* AgZn₂GaSe₄ (space group I-42m), holes: HSE06 with spin–orbit coupling 600 K Seebeck coefficient when doped to 1e+18 carriers per cubic centimeter 622 uV/K, 600 K Seebeck coefficient when doped to 1e+19 carriers per cubic centimeter 425 uV/K, 600 K Seebeck coefficient when doped to 1e+20 carriers per cubic centimeter 239 uV/K, 600 K Seebeck coefficient when doped to 1e+21 carriers per cubic centimeter 104 uV/K
* Ni3Cu (space group Cmmm): DFT-r2SCAN imaginary part of the dielectric constant due to interband transitions at 0.5 eV 67, imaginary part of the dielectric constant due to interband transitions at 0.75 eV 37, imaginary part of the dielectric constant due to interband transitions at 1 eV 33, imaginary part of the dielectric constant due to interband transitions at 1.25 eV 27, imaginary part of the dielectric constant due to interband transitions at 1.5 eV 21, imaginary part of the dielectric constant due to interband transitions at 2 eV 16
* As₁₆Te₃ (space group R-3m): DFT-HSE06 computed E_g 0.00 eV
* W3Al4Ge2 (space group C2): DFT-r2SCAN average volume per atom 15.0 Å^3/atom
* ilmenite-type zinc metasilicate, holes: r²SCAN with spin–orbit coupling 300 K Seebeck coefficient when doped to 1e+18 carriers per cubic centimeter 813 uV/K, 300 K Seebeck coefficient when doped to 1e+19 carriers per cubic centimeter 615 uV/K, 300 K Seebeck coefficient when doped to 1e+20 carriers per cubic centimeter 417 uV/K, 300 K Seebeck coefficient when doped to 1e+21 carriers per cubic centimeter 228 uV/K
* P-6m2 WN(0001) on P-3m1 Mg3Nb6O11(11-20): r²SCAN+rVV10 (remark: this method failed a lab check: work of separation) separation work 2.52 J/m^2
* LaNiPdAs2 (space group I-4m2), +0.5% biaxial strain in the (110) plane: DFT-HSE06 DOS near E_F (about ±0.2 eV) 0.273 states/eV per atom, E_strain 0.523 meV/atom, average in-plane stress (σ_xx + σ_yy)/2 (tensile > 0) 0.798 GPa
* LiAgSO₄ (space group I-4): r²SCAN+D3(BJ) frequency of the lowest Γ-point optical mode (negative values denote imaginary frequencies) 80.37 cm^-1, direction-averaged optical dielectric constant 2.528, long-wavelength index of refraction (isotropic average) 1.590, signed birefringence (n_ε − n_ω) 0.012